DFT results

Compound; Space group; Functional; Result
Co4CrMn3; I4/mmm; DFT (r2SCAN); "minimum Cr–Co interatomic distance 2.48 Å; minimum Mn–Co interatomic distance 2.48 Å"
AsLa3Te2; C2/m; r²SCAN+rVV10; "minimum La–As interatomic distance 3.04 Å; minimum La–Te interatomic distance 3.19 Å"
Ag2ZnF8; P4/mcc; DFT (r2SCAN); "minimum Ag–F interatomic distance 1.93 Å; minimum Zn–F interatomic distance 2.15 Å"
tin ditelluride (SnTe2); I4/mmm; r²SCAN+rVV10; "minimum Sn–Te interatomic distance 2.98 Å; NN Te–Te separation 3.09 Å"
Hf4N5; I4/m; DFT (r2SCAN); minimum Hf–N interatomic distance 2.17 Å
CoMn4O8; C2/m; r²SCAN+U; "minimum Mn–O interatomic distance 1.90 Å; minimum Co–O interatomic distance 1.92 Å"
C10H8Br2N2Pb; C2/c; r²SCAN+rVV10; "minimum H–C interatomic distance 1.08 Å; minimum N–C interatomic distance 1.34 Å; minimum N–Pb interatomic distance 2.51 Å; minimum H–Br interatomic distance 2.79 Å"
Pt2Si2U; C2/m; DFT (r2SCAN); "NN Si–Si separation 2.35 Å; minimum Pt–Si interatomic distance 2.47 Å; minimum U–Si interatomic distance 3.04 Å"
Cu3Sr; Pmmn; DFT (r2SCAN); "NN Cu–Cu separation 2.44 Å; minimum Sr–Cu interatomic distance 3.01 Å"
CoPtSe4; P2/m; r²SCAN+rVV10; "minimum Co–Se interatomic distance 2.37 Å; minimum Pt–Se interatomic distance 2.49 Å"
Na2UPuS4; P2/m; DFT (r2SCAN); "minimum U–S interatomic distance 2.81 Å; minimum Pu–S interatomic distance 2.82 Å; minimum Na–S interatomic distance 2.94 Å"
AlCr5Ir6; Immm; DFT (r2SCAN); "minimum Ir–Al interatomic distance 2.54 Å; minimum Cr–Ir interatomic distance 2.55 Å; NN Cr–Cr separation 2.69 Å"
CoGdOsSi2; I-4m2; DFT (r2SCAN); "minimum Co–Si interatomic distance 2.33 Å; minimum Os–Si interatomic distance 2.33 Å; minimum Gd–Si interatomic distance 3.12 Å"
RhS8Sn4; R-3m; DFT (r2SCAN); "minimum Rh–S interatomic distance 2.44 Å; minimum Sn–S interatomic distance 2.58 Å"
octachloronaphthalene (C10Cl8); P21/c; r²SCAN+rVV10; "NN C–C separation 1.38 Å; minimum C–Cl interatomic distance 1.71 Å"
Ni2Pt6Rh; C2/m; DFT (r2SCAN); "minimum Ni–Pt interatomic distance 2.59 Å; minimum Rh–Pt interatomic distance 2.68 Å"
Rb2AgF6; I4/mmm; DFT (r2SCAN); "minimum Ag–F interatomic distance 1.92 Å; minimum Rb–F interatomic distance 2.96 Å"
Rb3NdBi2S6; C2/m; r²SCAN+rVV10; "minimum Bi–S interatomic distance 2.85 Å; minimum Nd–S interatomic distance 2.86 Å; minimum Rb–S interatomic distance 3.30 Å"
GaIn4RhSc; P4/mmm; DFT (r2SCAN); "minimum Rh–In interatomic distance 2.71 Å; minimum In–Ga interatomic distance 3.07 Å; minimum Sc–In interatomic distance 3.07 Å"
RbCmCl4; P-1; r²SCAN+rVV10; "shortest Cm–Cl bond length 2.69 Å; minimum Rb–Cl interatomic distance 3.22 Å"
La2Mg12Pt7; P-6; DFT (r2SCAN); "minimum Mg–Pt interatomic distance 2.60 Å; minimum La–Pt interatomic distance 3.19 Å"
AgAuSc3; Cmcm; DFT (r2SCAN); "minimum Sc–Ag interatomic distance 2.89 Å; minimum Sc–Au interatomic distance 2.93 Å"
Rh2Sm; Fd-3m; DFT (r2SCAN); "NN Rh–Rh separation 2.67 Å; minimum Sm–Rh interatomic distance 3.13 Å"
CoGaLa; P21/c; DFT (r2SCAN); "minimum Co–Ga interatomic distance 2.34 Å; minimum La–Co interatomic distance 2.47 Å"
Br6K3Pu; R-3; r²SCAN+U; "minimum Pu–Br interatomic distance 2.89 Å; minimum K–Br interatomic distance 3.27 Å"
Ca4O19Sb6; I23; DFT (r2SCAN); "minimum Sb–O interatomic distance 1.95 Å; minimum Ca–O interatomic distance 2.25 Å"
Ac2K3Se6Y; C2/m; r²SCAN+rVV10; "minimum Y–Se interatomic distance 2.90 Å; minimum Ac–Se interatomic distance 3.08 Å; minimum K–Se interatomic distance 3.27 Å"
Rh7Te; Fm-3m; DFT (r2SCAN); "NN Rh–Rh separation 2.73 Å; minimum Rh–Te interatomic distance 2.73 Å"
Br8CsH2Pa; P-1; r²SCAN+rVV10; "minimum H–Br interatomic distance 1.44 Å; minimum Pa–Br interatomic distance 2.70 Å; minimum Cs–Br interatomic distance 3.81 Å"
barium bismuth niobate (BaBi2Nb2O9); I4/mmm; DFT (r2SCAN); "minimum Nb–O interatomic distance 1.86 Å; minimum Bi–O interatomic distance 2.31 Å; minimum Ba–O interatomic distance 2.79 Å"
C15H13N3O2S; P-1; r²SCAN+rVV10; "minimum H–N interatomic distance 1.01 Å; minimum C–H interatomic distance 1.08 Å; NN N–N separation 1.27 Å; minimum C–N interatomic distance 1.34 Å; NN C–C separation 1.38 Å; minimum O–S interatomic distance 1.44 Å"
BaPt4Sr; F-43m; DFT (r2SCAN); "NN Pt–Pt separation 2.79 Å; minimum Ba–Pt interatomic distance 3.28 Å; minimum Sr–Pt interatomic distance 3.28 Å"